Calculated properties

Calculations on the Zr-Au-Al compound Zr2AuAl (I4/mmm) with DFT-r2SCAN yield an unscreened plasma frequency of 5.14 eV, a vF,rms of 4.62 ×10⁵ m/s, a λ × ρ0 of 9.20 ×10⁻¹⁶ Ω m², a min. plasma freq. of 4.23 eV, a maximum plasma frequency of 5.54 eV and a ρλ product along the best axis of 7.75 ×10⁻¹⁶ Ω m².

Calculations on the (100) surface plane of ZrMoO5 (zirconium molybdenum oxide) (C2/c) (O termination above O and ZrMoO, from the bulk band edges) with DFT-HSE06 yield a valence band maximum below the vacuum level of 8.0 eV.

With r2SCAN+rVV10 and r2SCAN, we obtain for Ga2Te2S (Imm2) a ⟨ħω_LO⟩ of 26 meV.

Calculations on Nb6NiC4 (Cmcm) with DFT-r2SCAN yield a mean Nb Bader volume of 12.6 Å^3, a mean Ni Bader volume of 17.1 Å^3 and a mean C Bader volume of 11.6 Å^3.

When MgTi2O5 (Cmcm) is measured, the formation enthalpy is -2508.1 kJ/mol (298 K). With DFT-r2SCAN, we obtain for pseudobrookite MgTi2O5 a formation energy of -3.2 eV per atom.

Calculations on Y2FeNiC (P4/mmm) with DFT-r2SCAN yield a shortest Fe–C bond length of 1.83 Å, a shortest Y–C bond length of 2.45 Å and a shortest Y–Ni bond length of 3.06 Å.

Calculations on the Ta-Nb-W compound TaNb2W (P2/m) with DFT-r2SCAN yield an absolute value of eQV_zz/h at the niobium nucleus of 27.1 MHz, a highest-frequency Nb NQR line of 4.22 MHz, a principal EFG component Vzz at the W site of -5.17 ×10²¹ V/m² and a quadrupole asymmetry parameter for tungsten of 0.71.

Calculations on a film of InGaSb2(001) [P-4m2] [zincblende (100)] on Ba2PdF6(100) [Cmce] with r2SCAN+rVV10 yield a work per unit area to separate the interface into two free surfaces of 1.08 J/m2, a shortest interatomic distance across the interface of 1.95 Å and an interface dipole barrier of -0.48 eV.

Calculations on Pd at the Pt position (PdPt) in Nb-Mn-Pt compound Nb2Mn3Pt (P6_3/mmc) (1-in-6 replacement) with DFT-PBEsol yield a near-Fermi-level density of states (DOS, window half-width ≈ 0.4 eV) of 1.005 states/eV per atom.

With DFT-r2SCAN, we obtain for CdAu2O4 (cadmium gold oxide) (I4_1/a) a formation energy of -0.6 eV per atom.

With r2SCAN+U, we obtain for Li4Ni3Mn5O16 (lithium nickel manganese oxide) (P2/m) an incompressibility of 137 GPa.

Calculations on CuPdO3 (copper palladium oxide) (P-1) with r2SCAN with spin–orbit coupling yield an orbital moment of Cu with magnetisation in the [1 0.71 −0.77] direction of 0.022 μB, an orbital moment of Pd with magnetisation in the [1 0.71 −0.77] direction of 0.000 μB, an orbital moment of Cu with magnetisation in the [0.27 0.19 1] direction of 0.028 μB and an orbital moment of Pd with magnetisation in the [0.27 0.19 1] direction of 0.002 μB.